Computed values

AgS2 (#12) by r2SCAN+rVV10 -> hole DOS effective mass 2.7 m0, N_v at 300 K 1.1e+20 cm⁻³, E(VB) − E(VB−1) 0.01 eV
C19H18ClNO (P-1) by r2SCAN+SOC -> VB spin splitting 0.00 meV, valence-band spin-splitting constant 0.00 eV Å, conduction band spin-splitting energy 0.00 meV, linear spin-splitting coefficient of the conduction band 0.00 eV Å
F-43m ZnS(110) with a Pnma CaZrO3(010) overlayer by r2SCAN+rVV10 with HSE06 band edges -> VBO (film relative to the substrate) -1.73 eV, CBO (film relative to the substrate) 0.495 eV
In3Au2AgY2Ca (#38) by DFT (r2SCAN) -> 44 component of the elastic stiffness tensor in Voigt notation 41.5 GPa, 55 component of the elastic stiffness tensor in Voigt notation 55.6 GPa, 66 component of the elastic stiffness tensor in Voigt notation 51.9 GPa
GaZnPS (#160) by hybrid DFT (HSE06) -> ε_inf 6.86, real part of the refractive index 2.62, birefringence δ 0.059, R (below E_g) 0.200, electronic polarisability 12.6 Å³ per formula unit
Pm-3m ErMg(110)/Pmc2_1 InGaN2(100) [wurtzite (11-20)] interface by r2SCAN+rVV10 with HSE06 band edges (remark: this method failed a lab check: a barrier's change between two metals on one substrate; 4f levels left out) -> electron barrier height -0.33 eV, hole barrier height 1.92 eV
Ti10Si7 (#162), (10-10) facet, terminated by 2 Si, with 2 Ti beneath by DFT (r2SCAN) -> mean in-plane tensile surface stress 2.6 N/m
Ca2Ba2Li4Sb3As (#8) by MACE-MPA-0 (machine-learned potential) -> B_0 36 GPa
Co2BaF6 (#162) by hybrid DFT (HSE06) -> magnitude of the largest Co magnetic moment within atomic spheres 2.66 μ_B
MnCo2Zn (P4/mmm) by DFT (r2SCAN) -> real relative permittivity (n² − k²) at 633 nm 2.1, imaginary part of the dielectric function at 633 nm 24
Bi2InSe4 (#166), two-dimensional (2D) nanosheet, 2 layers by LDA+SOC -> cleaving energy 0.36 J m⁻²
WSrBa2O6 (#12) by GW (G₀W₀@r2SCAN) -> computed band gap 4.80 eV
Zr4SbN2S (#187) by DFT (r2SCAN) -> computed band gap 0.00 eV
AlGaMg6 (#38) by DFT (r2SCAN) -> principal EFG component V_zz at the Ga site -2.18 ×10²¹ V/m², asymmetry parameter η of the Ga EFG tensor 0.95, absolute value of eQV_zz/h at the gallium nucleus 9.00 MHz, highest Ga NQR frequency 5.14 MHz, principal EFG component V_zz at the Al site -0.90 ×10²¹ V/m², asymmetry parameter η of the Al EFG tensor 0.74
TaYCa2O6 (#14) by DFT (r2SCAN) -> distance to the convex hull 2 meV per atom, E_coh 6.80 eV per atom, density ρ 5.67 g/cc, DFT+SOC formation energy -3.471 eV per atom
Ga2Te5 (I4/m) by r2SCAN+D4 (remark: doubtful) -> static dielectric constant 21.9
cubic double perovskite TaYBa2O6 by DFT (r2SCAN) (remark: has imaginary modes; without LO-TO splitting) -> ω_max(Γ) 826 cm⁻¹
SrSiO3 (#221), Sr-site vacancy (V_Sr), in the growth that favours it most by r2SCAN with HSE06 band edges -> E_form at the VBM (q = +2) 3.78 eV, E_form at the VBM (q = -1) 4.14 eV, E_form at the VBM (q = -2) 4.97 eV
Al2Co (#139) by PET-OMAD-S (machine-learned potential) -> atomic volume 12.6 A^3/atom
I-4 Hg2GeSe4(001) on Fm-3m NaCl(100) by r2SCAN+rVV10 -> work of separation W_sep 0.32 J m⁻², minimum atom–atom distance between film and substrate 3.01 Å, interfacial dipole energy 0.44 eV
BiBa2 (#139) by DFT (r2SCAN) -> temperature coefficient of resistivity at 300 K 0.34 % per K, electrical resistivity at 77 K 30 μΩ cm, electrical resistivity ρ at 300 K of a 8 nm wire oriented along the most favourable of the three axes 140 μΩ cm, current-weighted MFP at 300 K 6.1 nm, Drude lifetime τ_D at T = 300 K 12 fs, electronic thermal conductivity from the Wiedemann–Franz law at 300 K 5.9 W/m-K
ZrTe4 (#124) by r2SCAN+rVV10 -> net magnetic moment μ 0.00 μ_B/atom
Ca4Pd2Cu (Cm) by DFT (r2SCAN) -> atomic volume 26.4 A^3/atom
Al3Zn2IrY3 (#189) by PET-OMat-S (machine-learned potential) -> wavenumber of the lowest-lying optical phonon at the Brillouin zone centre (negative if imaginary) 92.28 cm⁻¹
YBiWO6 (P-31c) by r2SCAN shifted to the HSE06 gap -> E_onset (direct absorption, α = 1/μm) 3.33 eV, computed absorption onset relative to the band gap 0.73 eV, E_onset (direct absorption, α = 10/μm) 3.78 eV, optical absorption coefficient for vertical transitions at a wavelength of 589 nm 0.00 per μm, theoretical maximum power conversion efficiency of a 0.5 μm thick solar cell from direct absorption 1.5 %
GaAl4Sb2As3 (I-4m2) by DFT (PBEsol) -> second-order elastic constant C13 47.71 GPa, second-order elastic constant C33 91.89 GPa, second-order elastic constant C44 44.07 GPa, ν (Hill average) 0.269, empirically estimated Vickers hardness 5.254 GPa, longitudinal acoustic velocity (polycrystalline average) 5.085 km/s
Zn4In15GaO4N16 (P1), (110) surface by r2SCAN+rVV10 -> surface energy 1.46 J m⁻²
Pd2CuSe4 (#227) by DFT (r2SCAN) -> B_0 86 GPa
NpSrNa2Te4 (#10) by r2SCAN+rVV10 -> hole effective mass at 3 degrees from the crystallographic c direction 0.39 m0, hole effective mass along b 3.1 m0, valence-band hole effective mass at an angle of 3° to the reciprocal axis a* 8.5 m0
I-42d CuGaSe2(110) with a Pm-3m RbHgF3(110) overlayer by r2SCAN+rVV10 with HSE06 band edges -> VBO (film relative to the substrate) -1.56 eV, CBO (film relative to the substrate) -0.70 eV
HfZrSnN (P-6m2) by DFT (r2SCAN) -> B_0 153 GPa
In4RhCoSr2 (#38) by DFT (r2SCAN) -> In 5p electron count per atom (filled states) 2.4, DOS-weighted average of E − E_F over occupied In 5p states -2.43 eV